Compound, Space group, Case, Functional, Remark, Result
HgBaSe2, "Amm2, orthorhombic", -, r2SCAN, -, "lowest optical phonon frequency at Γ (imaginary shown as negative) 23.78 cm^-1; orientationally averaged electronic relative permittivity ε_r,∞ 6.704; directionally averaged long-wavelength refractive index 2.589"
Pd4InAl3, R-3m, -, r2SCAN, -, absorptive part of the interband relative permittivity at 0.5 eV 19; absorptive part of the interband relative permittivity at 0.75 eV 7.4; absorptive part of the interband relative permittivity at 1 eV 4.9; absorptive part of the interband relative permittivity at 1.25 eV 3.0; absorptive part of the interband relative permittivity at 1.5 eV 1.9; absorptive part of the interband relative permittivity at 2 eV 1.1
AcCuPuO6, C2, -, r2SCAN, -, calculated direct band gap 1.01 eV; calculated E_gap with SO coupling 0.82 eV
MgAgScSe3, Cm, -, r2SCAN, -, G_VRH 10.42 GPa; E_VRH 29.23 GPa; Poisson's ratio (Voigt–Reuss–Hill average) 0.403; longitudinal sound velocity v_l (polycrystalline) 3.897 km s⁻¹; transverse wave speed c_T in a polycrystalline solid 1.574 km s⁻¹
NbFeCo, Imma, -, r2SCAN, -, density of states at the Fermi energy 0.82 per eV per atom
In2Pd2MgBa, "P-3m1, trigonal", -, LDA, without LO-TO splitting, highest phonon wavenumber at q = 0 (without LO–TO splitting) 248 cm^-1
Ba3TeS2, P-3m1, holes, HSE06 + spin-orbit coupling, -, "Seebeck coefficient (1e+18 cm⁻³ doping, 600 K) 568 μV/K; Seebeck coefficient (1e+19 cm⁻³ doping, 600 K) 371 μV/K; Seebeck coefficient (1e+20 cm⁻³ doping, 600 K) 183 μV/K; Seebeck coefficient (1e+21 cm⁻³ doping, 600 K) 68 μV/K"
Hf2CuF11, "C2/c, monoclinic", -, r2SCAN, -, convex hull distance ΔE_hull 75 meV/atom; energy of cohesion 5.19 eV/atom; ρ_calc 5.76 g/cm³; formation enthalpy with spin-orbit coupling -3.309 eV/atom
InYLi2Br6, "R3, rhombohedral", -, r²SCAN+rVV10, -, m_e* (DOS) 14 mₑ; conduction-band effective DOS at 300 K 1.3e+21 per cm³; E_CB2 − E_CB1 0.01 eV; hole effective mass m_h* 3.4 mₑ; hole density-of-states effective mass 6.1 mₑ; valence-band effective DOS at 300 K 3.8e+20 per cm³
Mn2AlSn3Si3, Cmmm, -, "PBEsol+DMFT at 600 K with a fixed double counting, paramagnetic", -, charge gap of the paramagnetic DMFT solution 0.0 eV; DMFT mass enhancement 1/Z 1.31; γ per formula unit (DMFT) 12.1 mJ/(mol K²); largest instantaneous local magnetic moment along one axis from DMFT 1.78 Bohr magnetons; long-time local moment from DMFT 0.48 Bohr magnetons
CaTeO3, "P2_1, monoclinic", -, DD-RSH-CAM with spin-orbit coupling, -, calculated E_g^dir − E_g (DD-RSH-CAM) 0.00 eV
KGa2PaBr8, P2/m, -, r²SCAN+rVV10, -, convex hull distance ΔE_hull 120 meV/atom; energy of cohesion 3.40 eV/atom; ρ_calc 3.94 g/cm³; formation enthalpy with spin-orbit coupling -1.263 eV/atom
zinc-blende SnGe, -, ε_biax = -1.5% in the (110) plane, GFN1-xTB (tight binding), -, E_strain 3.304 meV/atom; avg. in-plane stress (+ = tension) -1.310 GPa
NpCe2N4, "Pbam, orthorhombic", 237Np nuclear gamma resonance (NGR) spectrum, r2SCAN, -, Np isomer shift relative to NpAl2 -37 mm/s
Gd3NSe3, "Pnma, orthorhombic", -, r2SCAN, -, net spin moment 1.00 μB per atom
Pt2NiBa6, "C2/m, monoclinic", -, r²SCAN+rVV10, -, density of states at the Fermi energy 0.46 per eV per atom